r²SCAN, with a core hole predicts that ScNb2O6 (P42/mnm) (element: O) has a mean O 1s core-level binding energy from core-hole calculations of 530.63 eV and a range of O 1s core-level binding energies across sites of 0.00 eV.